BaSr2Ag3P3 in P63/mmc by r2SCAN → density ρ 5.55 g/cm³, E_hull (compound itself excluded from the hull) 1 meV per atom, cohesion energy 3.60 eV per atom
MgTe in P63/mmc by r²SCAN+rVV10 → density ρ 4.01 g/cm³, E_hull (compound itself excluded from the hull) 85 meV per atom, cohesion energy 3.10 eV per atom; vs expt.: MgTe (phase not stated): cohesive energy = 2.86 eV per atom (heats of formation); MgTe (wurtzite, P63mc): density = 3.86 g/cm³ (calculated (X-ray) density)
IPuS in Pmmn by r²SCAN+rVV10 → density ρ 6.22 g/cm³, E_hull (compound itself excluded from the hull) 42 meV per atom, cohesion energy 4.53 eV per atom
Ruddlesden-Popper O4Sr2Ti in I4/mmm by PBE → density ρ 4.90 g/cm³, E_hull (compound itself excluded from the hull) 6 meV per atom, cohesion energy 6.05 eV per atom; vs expt.: density = 4.7 g/cm³
Al2BaN4Th in P2_1 by r²SCAN+rVV10 → density ρ 6.65 g/cm³, E_hull (compound itself excluded from the hull) 135 meV per atom, cohesion energy 5.86 eV per atom
NiPdF4 in I-4m2 by r²SCAN+U → density ρ 4.89 g/cm³, E_hull (compound itself excluded from the hull) 104 meV per atom
Tl2SeO3 in P-3m1 by r²SCAN+rVV10 → density ρ 7.32 g/cm³, E_hull (compound itself excluded from the hull) 42 meV per atom, cohesion energy 3.55 eV per atom
B2Rh3Y in P6/mmm, without spin polarization by r2SCAN → density ρ 8.87 g/cm³, cohesion energy 6.24 eV per atom, density of states at the Fermi level 0.36 per eV per atom
Ca5Ga5H2Si3 in R3m by r2SCAN → density ρ 3.45 g/cm³, E_hull (compound itself excluded from the hull) 37 meV per atom, cohesion energy 3.43 eV per atom, density of states at the Fermi level 0.31 per eV per atom
Ca3N3V in Cmcm by PBE → density ρ 3.15 g/cm³, E_hull (compound itself excluded from the hull) -28 meV per atom, cohesion energy 4.91 eV per atom
BiCrO3 in C2/c by r2SCAN → density ρ 8.66 g/cm³, E_hull (compound itself excluded from the hull) 23 meV per atom, cohesion energy 4.69 eV per atom; vs expt.: density = 8.715 g/cm³ (perovskite, from unit-cell volume)
B3LaO6 in C2/c by r2SCAN → density ρ 4.21 g/cm³, E_hull (compound itself excluded from the hull) 5 meV per atom, cohesion energy 6.90 eV per atom; vs expt.: density = 4.219 g/cm³ (single crystal, calculated from X-ray cell)